Formula, Space group, Method, Result
Ge1 O3 Zn2, "P63mc, No. 186", DFT (PBE), volume of the unit cell 166.0 Å³; number of atoms in the cell 12
Au1 Cu1 Sr2, "Fm-3m, No. 225", DFT (PBEsol), volume of the unit cell (16 atoms) 415.1 Å³
Mg6CuGa2, P-62m, r2SCAN meta-GGA, volume of the unit cell (9 atoms) 170.7 Å³
Ge4 Ti3 Zr2, "P21/c, No. 14", DFT (PBEsol), volume of the unit cell (18 atoms) 299.7 Å³
TaGe2, P6222, r2SCAN meta-GGA, volume of the unit cell (Z = 3) 144.4 Å³; volume per atom 16.04 Å³
As2 Ge1 K2, "Ibam, No. 72", r2SCAN+rVV10, volume of the unit cell (20 atoms) 603.6 Å³; volume per atom 30.18 Å³
cubic germanium(II) selenide, -, r2SCAN meta-GGA, volume of the unit cell 176.3 Å³; number of formula units Z 4; volume per atom 22.04 Å³
Ge1 Mg1 Se3 Zn1, "P3m1, No. 156", r2SCANh, volume of the unit cell (Z = 1) 122.9 Å³
Cu1 In3 Mg3 Ni2, "P-62m, No. 189", MACE-MPA-0 (machine-learned potential), volume of the unit cell (9 atoms) 158.8 Å³
Al10 Ru1 Ti5, "P4mm, No. 99", r2SCAN meta-GGA, volume of the unit cell 247.1 Å³; number of formula units Z 1
rock-salt titanium(III) nitride, "Fm-3m, No. 225", DFT (PBE), volume of the unit cell 76.92 Å³; number of formula units Z 4
Pd1 Pt3 S8, "C2/m, No. 12", PET-OMat-S (machine-learned potential), volume of the unit cell 433.5 Å³; number of atoms in the cell 24
C4 Nb1 Sc1 Ti1 Zr1, "Imma, No. 74", r2SCAN meta-GGA, volume of the unit cell (Z = 4) 374.1 Å³
B7 C3 Nb5 Ta5, "Amm2, No. 38", DFT (PBE), volume of the unit cell (Z = 2) 460.4 Å³
TaSiAs, P4/nmm, r2SCAN+rVV10, volume of the unit cell 95.82 Å³; number of atoms in the cell 6
C3 Nb2 V2, "C2/m, No. 12", r2SCAN meta-GGA, volume of the unit cell 159.6 Å³; number of formula units Z 2; volume per atom 11.40 Å³
Hf3 N8 Si3, "Pm, No. 6", DFT (PBEsol), volume of the unit cell (Z = 1) 183.4 Å³
Bi1 P1 Pb2 S6, "C2/m, No. 12", RPBE, volume of the unit cell (Z = 2) 493.0 Å³
Ca8Y7Bi8GaSe32, Cm, r2SCAN meta-GGA, volume of the unit cell 3231 Å³; number of formula units Z 2; volume per atom 28.85 Å³
Dy1 Pt3 Si2, "C2/m, No. 12", r2SCAN meta-GGA, volume of the unit cell (Z = 6) 600.1 Å³
Ba1 N6 O1 P2 Si2, "Pmn21, No. 31", r2SCAN meta-GGA, volume of the unit cell 292.3 Å³; number of atoms in the cell 24
PbNiIO6, P312, r2SCAN meta-GGA, volume of the unit cell 122.2 Å³; number of atoms in the cell 9
As2 Hg1 Sn1, "I-42d, No. 122", HSE06 hybrid DFT, volume of the unit cell 455.4 Å³; number of formula units Z 4
lithium metatantalate (LiTaO3), "Pnma, No. 62", MACE-MPA-0+D3(BJ) (machine-learned potential), volume of the unit cell 200.9 Å³; number of formula units Z 4